Within r2SCAN+U, CoMn4O8 (R-3m) is found to have an energy above hull (E_hull) of 66 meV/atom and a ρ_calc of 4.47 g/cm3.
Within r2SCAN+rVV10, TlBiSnS3 (P2_1/m) is found to have an energy above hull (E_hull) of 14 meV/atom, a cohesive energy (E_coh) of 3.43 eV atom⁻¹, a ρ_calc of 6.70 g/cm3 and a formation enthalpy with spin-orbit coupling of -0.412 eV atom⁻¹.
Within r2SCAN, K3NaPu2O9 (P-3m1) is found to have an energy above hull (E_hull) of 47 meV/atom, a cohesive energy (E_coh) of 4.68 eV atom⁻¹, a ρ_calc of 5.60 g/cm3 and a formation enthalpy with spin-orbit coupling of -2.379 eV atom⁻¹.
Within r2SCAN, LiBi3O4At2 (Amm2) is found to have an energy above hull (E_hull) of 0.0 meV/atom, a ρ_calc of 8.50 g/cm3 and a formation enthalpy with spin-orbit coupling of -1.073 eV atom⁻¹.
Within r2SCAN, K3Ho(PO4)2 (P2_1/m) (remark: 4f levels left out) is found to have an energy above hull (E_hull) of 0.0 meV/atom and a ρ_calc of 4.07 g/cm3.
ordered Ba0.5Ca0.5Zn (Pmc2_1) was studied in r2SCAN, where its energy above hull (E_hull) equals 51 meV/atom, its cohesive energy (E_coh) equals 1.95 eV atom⁻¹ and its ρ_calc equals 3.97 g/cm3.
BaTe4Cl6 (P-1) was studied in r2SCAN+rVV10, where its energy above hull (E_hull) equals 113 meV/atom, its cohesive energy (E_coh) equals 2.92 eV atom⁻¹, its ρ_calc equals 3.91 g/cm3 and its formation enthalpy with spin-orbit coupling equals -1.088 eV atom⁻¹.
Cu4Te5O12Cl4 (P4/n) was studied in r2SCAN, where its energy above hull (E_hull) equals 0.0 meV/atom, its cohesive energy (E_coh) equals 3.61 eV atom⁻¹, its ρ_calc equals 4.91 g/cm3 and its formation enthalpy with spin-orbit coupling equals -0.954 eV atom⁻¹.
Dy4O4(BO3)Cl (P21/c) was studied in r2SCAN (remark: 4f levels left out), where its energy above hull (E_hull) equals 0.0 meV/atom and its ρ_calc equals 7.40 g/cm3.
Within r2SCAN+rVV10, Rb5ClF4 (C2/m) is found to have an energy above hull (E_hull) of 33 meV/atom, a cohesive energy (E_coh) of 3.66 eV atom⁻¹ and a ρ_calc of 3.71 g/cm3.
KLi2Bi3S6 (C2/m) was studied in r2SCAN, where its energy above hull (E_hull) equals 28 meV/atom, its cohesive energy (E_coh) equals 3.23 eV atom⁻¹, its ρ_calc equals 4.98 g/cm3 and its formation enthalpy with spin-orbit coupling equals -0.763 eV atom⁻¹.
LiTlRuBr6 (P312) was studied in r2SCAN+rVV10, where its energy above hull (E_hull) equals 55 meV/atom, its cohesive energy (E_coh) equals 2.94 eV atom⁻¹, its ρ_calc equals 4.95 g/cm3 and its formation enthalpy with spin-orbit coupling equals -0.746 eV atom⁻¹.